Simulation summary

| Formula | Case | Method | Static ω_min in the supercell (SCPH, ML potential, T = 300 K) [cm⁻¹] | SCPH static frequency of the lowest cell-doubling phonon at 300 K with an MLIP [cm⁻¹] | Lattice anharmonicity σ from SCPH calculations at 300 K with a machine-learned force field | Vibrational free energy at 300 K from SCPH with a machine-learned potential [meV/atom] | Temperature above which the structure is dynamically stable by SCPH with a machine-learning interatomic potential [K] |
|---|---|---|---|---|---|---|---|
| double perovskite LaNaCs2Cl6 | temperature: 300 | PET-OMat, anharmonic (SCPH) (on a structure that the potential relaxed and DFT didn't) | -8 | -7 | 0.42 | -77.2 | 340 |